Calculated properties

[r²SCAN+rVV10 shifted to the HSE06 gap] C₉H₁₃ClN₂O₆ [P2₁, monoclinic]: refractive index at 589 nm nearly parallel to a* = 1.65, index of refraction for b-polarized light (589 nm) = 1.71, refractive index (589 nm, 6° from c) = 1.92